Simulation summary

Ga4Ti5 (P6_3/mcm), uniaxial [0001] strain of +2%
functional: PBEsol
computed VBM–CBM gap: 0.0 eV

LiUIr2 (Fm-3m)
functional: PBE
maximum magnetic moment on an individual atom: 1.09 μB
magnetization: 0.19 T
spin polarization ratio at the Fermi energy (absolute value): 55 %
magnetic energy difference ΔE = E_other − E_FM (lowest-energy other order): 9 meV per magnetic atom